{"compound": "hexagonal GaMg₂", "space_group": "P6₃/mmc, No. 194", "method": "r2SCAN+D4", "unit-cell volume [Å³]": 120.5, "number of atoms in the cell": 6, "volume per atom [Å³]": 20.08}
{"compound": "kagome iron germanide", "method": "r2SCAN meta-GGA", "unit-cell volume [Å³]": 88.96, "number of atoms in the cell": 6, "volume per atom [Å³]": 14.83}
{"compound": "monoclinic ZnLiNaSe₂", "space_group": "C2/m, No. 12", "method": "r2SCAN+D3(BJ)-ATM", "unit-cell volume [Å³]": 432.3, "number of formula units Z": 4}
{"compound": "rhombohedral Mo₃Li₂Se₄", "space_group": "R-3, No. 148", "method": "r2SCAN meta-GGA", "unit-cell volume (hexagonal axes) [Å³]": 1021, "number of atoms in the cell": 54}
{"compound": "tetragonal MoCdSr₂O₆", "space_group": "I4/m, No. 87", "method": "SevenNet-0 (machine-learned potential)", "unit-cell volume [Å³]": 282.8, "number of formula units Z": 2}
{"compound": "cubic perovskite magnesium metastannate", "method": "DFT (PBEsol)", "unit-cell volume [Å³]": 63.48, "number of atoms in the cell": 5}
{"compound": "LaCoGeP", "space_group": "P4/nmm", "method": "DFT (PBEsol)", "unit-cell volume (Z = 2) [Å³]": 151.7}
{"compound": "cubic BiNiZr", "space_group": "F-43m, No. 216", "method": "r2SCAN meta-GGA", "unit-cell volume (Z = 4) [Å³]": 243.2}
{"compound": "CoSr2I6", "space_group": "C2/m", "method": "r2SCAN+rVV10", "unit-cell volume [Å³]": 642.3, "number of atoms in the cell": 18}
{"compound": "tetragonal PtRuYSi₂", "space_group": "I-4m2, No. 119", "method": "r2SCAN meta-GGA", "unit-cell volume [Å³]": 165.3, "number of formula units Z": 2}
{"compound": "C3Si2", "space_group": "Imma", "method": "r2SCAN meta-GGA", "unit-cell volume [Å³]": 192.7, "number of formula units Z": 4}
{"compound": "wurtzite indium phosphide", "method": "DFT (PBE)", "unit-cell volume (Z = 2) [Å³]": 105.4, "volume per atom [Å³]": 26.34}
{"compound": "orthorhombic Au₃LaSr", "space_group": "Cmcm, No. 63", "method": "r2SCAN meta-GGA", "unit-cell volume [Å³]": 537.6, "number of atoms in the cell": 20}
{"compound": "monoclinic BiSb₃S₂Se₂Te₂", "space_group": "Pm, No. 6", "method": "r2SCAN+D3(BJ)", "unit-cell volume (Z = 1) [Å³]": 290.8}
{"compound": "Cu", "space_group": "Fm-3m", "method": "vdW-DF-cx", "unit-cell volume [Å³]": 45.63, "number of atoms in the cell": 4}
{"compound": "tetragonal NiRhTi₂", "space_group": "P4/mmm, No. 123", "method": "HSE06 hybrid DFT", "unit-cell volume [Å³]": 55.71, "number of formula units Z": 1}
{"compound": "WMo3N2", "space_group": "Imm2", "method": "r2SCAN meta-GGA", "unit-cell volume [Å³]": 145.7, "number of formula units Z": 2, "volume per atom [Å³]": 12.14}
{"compound": "monoclinic TiZrI₄", "space_group": "Cm, No. 8", "method": "MACE-MPA-0+D3(BJ) (machine-learned potential)", "unit-cell volume [Å³]": 370.6, "number of formula units Z": 2}
{"compound": "triclinic H₂InI₅", "space_group": "P1, No. 1", "method": "rVV10", "unit-cell volume [Å³]": 278.3, "number of atoms in the cell": 8}
{"compound": "Au2Bi3", "space_group": "P63/mmc", "method": "r2SCAN meta-GGA", "unit-cell volume [Å³]": 274.6, "number of atoms in the cell": 10}
{"compound": "Ti2HgI4", "space_group": "C2/m", "method": "DFT (PBEsol)", "unit-cell volume (14 atoms) [Å³]": 455.8, "volume per atom [Å³]": 32.56}
{"compound": "WTeO6", "space_group": "Cmmm", "method": "PET-MAD-S 1.6 (machine-learned potential)", "unit-cell volume (Z = 6) [Å³]": 706.3}
{"compound": "orthorhombic BiCd₂Mg₂Li₄Sb₃", "space_group": "Fmm2, No. 42", "method": "PET-MAD-S 1.6 (machine-learned potential)", "unit-cell volume [Å³]": 1200, "number of atoms in the cell": 48}
{"compound": "hexagonal hafnium carbide", "space_group": "P6₃mc, No. 186", "method": "DFT-LDA", "unit-cell volume [Å³]": 109.9, "number of atoms in the cell": 8}
{"compound": "tetragonal MoTi₄HfN₆", "space_group": "P4/mmm, No. 123", "method": "DFT (PBEsol)", "unit-cell volume [Å³]": 117.7, "number of atoms in the cell": 12}
{"compound": "cubic AlCd", "space_group": "Pm-3m, No. 221", "method": "DFT (PBEsol)", "unit-cell volume [Å³]": 39.64, "number of formula units Z": 1}
{"compound": "Cd2SI2", "space_group": "P3m1", "method": "r2SCAN+D3", "unit-cell volume [Å³]": 157.6, "number of formula units Z": 1}
{"compound": "monoclinic Al₂InAs₃", "space_group": "Cc, No. 9", "method": "r2SCAN meta-GGA", "unit-cell volume [Å³]": 589.2, "number of atoms in the cell": 24}
{"compound": "orthorhombic ordered Al₀.₇₅Ga₀.₂₅P₀.₅As₀.₅", "space_group": "Fmm2, No. 42", "method": "GFN1-xTB (tight binding)", "unit-cell volume (32 atoms) [Å³]": 698.0, "volume per atom [Å³]": 21.81}
{"compound": "orthorhombic NiHf₅TmGe₂", "space_group": "Amm2, No. 38", "method": "r2SCAN meta-GGA", "unit-cell volume (Z = 2) [Å³]": 352.6}
{"compound": "hexagonal W₆SrO₁₈", "space_group": "P6/mmm, No. 191", "method": "DFT (PBEsol)", "unit-cell volume (Z = 1) [Å³]": 362.2}
{"compound": "Hf2Pb2C", "space_group": "R-3m", "method": "PET-MAD-S 1.6 (machine-learned potential)", "unit-cell volume (hexagonal axes, Z = 3) [Å³]": 323.0}